DFT results

Crystal	Symmetry	System	Theory	Remark	Result
ZrSe3 (zirconium triselenide)	Cmcm	-	r2SCAN with spin–orbit coupling	The undoped crystal's own electrons and holes change the coefficient by 10 μV/K or more up to 10¹⁹ per cm³ at 600 K and up to 10²⁰ at 900 K, and the second set's often at heavier doping and lower temperature too. Those values, of which some even have their sign reversed, hang on the gap, and on giving electrons and holes the same relaxation time. r2SCAN usually makes a gap too narrow	equilibrium electron-hole pair density of the undoped crystal at room temperature 1.7e+15 per cm³; equilibrium electron-hole pair density of the undoped crystal at 600 K 8.5e+17 per cm³; equilibrium electron-hole pair density of the undoped crystal at 900 K 8.8e+18 per cm³
Ta4NbMn5	P4/mmm	-	r²SCAN	-	ε″ (interband, 0.5 eV) 2.1; ε″ (interband, 0.75 eV) 1.7; ε″ (interband, 1 eV) 6.1; ε″ (interband, 1.25 eV) 20; ε″ (interband, 1.5 eV) 28; ε″ (interband, 2 eV) 37
Cs2KV3F12	P-1	-	r2SCAN+U	-	bulk modulus 32 GPa
Cr (110) on anti-CdI2-structured Ta2C (01−11)	-	-	r2SCAN+rVV10	-	W_sep 3.93 J/m2; Wad (capped at 2γ_metal) 3.93 J/m2; contact angle (CA) 75 deg; interfacial distance 2.15 angstrom
CaSeO4	I41/a	interstitial O	r2SCAN with HSE06 band edges	-	E_ZPL (hole capture, initial charge -2) 3.59 eV; dFC (hole capture, initial charge state -2) 1.50 eV; average phonon energy ⟨ħω⟩ for hole trapping at a defect of charge -2 38 meV; lower-bound Huang-Rhys factor for capture of a hole by the defect with charge -2 39.8; classical barrier height Eb for nonradiative h⁺ capture at q = -2 0.73 eV; luminescence band maximum for radiative capture of a hole by the defect with charge -2 2.09 eV
Ni8Ga2B	Immm	-	r²SCAN	-	ωp 3.26 eV; root-mean-square Fermi velocity 2.80 ×10⁵ m/s; resistivity–mean free path product (ρλ) 14.3 ×10⁻¹⁶ Ω m²; plasma frequency along the direction where it is lowest 2.78 eV; plasma frequency along the direction where it is highest 3.97 eV; ρλ along the most favorable axis 9.52 ×10⁻¹⁶ Ω m²
CuNiMnTe3	P2_1/m	-	r2SCAN+rVV10	-	product of resistivity and electron mean free path along the least favourable axis 73.8 ×10⁻¹⁶ Ω m²; spin polarization P of the electric current 30 %
ordered CdTe0.2S0.8	I-4m2	point defect Cr(Cd), 2a (0, 0, 0)	r2SCAN+rVV10 with HSE06 band edges	-	0–0 transition energy for electron capture starting from charge state +1 0.98 eV; structural relaxation energy after a defect of charge +1 captures an electron 0.39 eV; ⟨ħω⟩ (e⁻ capture, initial q = +1) 33 meV; lower-bound Huang-Rhys factor for capture of an electron by the defect with charge +1 12.0; classical energy barrier to non-radiative electron capture by the defect in charge state +1 0.22 eV; photoluminescence peak energy for radiative recombination of a conduction-band electron with the defect in charge state +1 0.59 eV
Sc2FeCu	P4/mmm	-	r²SCAN	-	number of 3d electrons per scandium atom in filled states 2.0; band center ε_3d − EF of occupied Sc states -1.68 eV; number of 3d electrons per iron atom in filled states 6.8; band center ε_3d − EF of occupied Fe states -2.01 eV; number of 3d electrons per copper atom in filled states 9.7; band center ε_3d − EF of occupied Cu states -3.34 eV
BaRu2O6	P-31m	-	r2SCAN, with faces that a learned potential relaxed and DFT didn't	-	energy of formation of a 5 nm nanocrystal based on surface slabs optimised with an ML potential instead of DFT -1.582 eV/atom
C10H13ClN4O3	P-1	-	r2SCAN+rVV10	-	number of 2p electrons per nitrogen atom in filled states 3.4; occupied N 2p band center relative to the valence band maximum -5.37 eV; number of 3p electrons per chlorine atom in filled states 5.2; occupied Cl 3p band center relative to the valence band maximum -2.81 eV
ordered Hf0.25Ti0.75N	Pm-3m	-	r²SCAN	-	unscreened intraband plasma energy 7.64 eV; lowest plasmon excitation energy 2.77 eV; above-plasmon transparency window width 0.00 eV; plasmonic figure of merit −ε′/ε″ at 633 nm 4.4; total solar absorptance of an opaque surface 22 %; daylight transmission at 10 nm thickness 73 %